Computed values

hexavanadium tridecaoxide (C2/m) was studied in r²SCAN+D4, where its cell volume equals 429.0 Å³, its number of atoms in the cell equals 38 and its volume per atom equals 11.29 Å³.
Within HSE06+D3(BJ), ScLuTe3 (Cmc21) is found to have a unit cell volume (Z = 4) of 598.9 Å³.